Simulation summary

CuAsF5 (space group C2/c)
functional: rVV10
remark: not the ground state
cell volume: 380.5 Å³
number of formula units Z: 4

bismuth arsenide (space group R3m)
functional: r²SCAN+rVV10
cell volume (hexagonal axes, 6 atoms): 167.2 Å³

Zn3BeS4 (space group R3m)
functional: r2SCAN
cell volume (hexagonal axes, 24 atoms): 439.2 Å³

elpasolite Cs2NaInBr6
functional: r2SCAN
cell volume (40 atoms): 1395 Å³

Li2BaTb3ScTe6 (space group R3m)
functional: r2SCAN
cell volume (hexagonal axes): 1130 Å³
number of formula units Z: 3

MgCoO3 (space group R-3)
functional: PBEsol
cell volume (hexagonal axes, 30 atoms): 279.0 Å³
volume per atom: 9.301 Å³

Na3EuBi2S6 (space group C2/m)
functional: MACE-MPA-0 (machine-learned potential)
cell volume (Z = 2): 589.2 Å³
volume per atom: 24.55 Å³

Cd4S2TeSe (space group P-4m2)
functional: Stillinger-Weber (force field)
cell volume: 442.1 Å³
number of formula units Z: 2
volume per atom: 27.63 Å³

Sc3MoSn2N2 (space group P3m1)
functional: PBEsol
cell volume: 126.4 Å³
number of formula units Z: 1

Li6LaYSb4 (space group P2/m)
functional: PBE
cell volume: 267.3 Å³
number of atoms in the cell: 12

BaMg2As2 (space group I4/mmm)
functional: PBEsol
cell volume: 250.3 Å³
number of atoms in the cell: 10
volume per atom: 25.03 Å³

LiH2I (space group P21/m)
functional: rev-vdW-DF2
cell volume (8 atoms): 161.2 Å³
volume per atom: 20.15 Å³

Fe9C2 (space group P321)
functional: r2SCAN
cell volume (Z = 2): 237.8 Å³
volume per atom: 10.81 Å³

YbPdF6 (space group R-3)
functional: r2SCAN
cell volume (hexagonal axes, 24 atoms): 354.2 Å³

Ga3AlPAs3 (space group P3m1)
functional: r2SCAN
cell volume: 177.2 Å³
number of formula units Z: 1

IrNiGe2 (space group Pmc21)
functional: PET-OMat-S (machine-learned potential)
cell volume (8 atoms): 118.7 Å³